Simulation summary

We ran r2SCAN+rVV10 on CrNb3Te6 (space group P6322) and found that its volume per atom is 24.8 A^3/atom.
When Ba17Hf18N36 (space group P4mm) is calculated with r2SCAN meta-GGA, the volume per atom is 18.1 A^3/atom.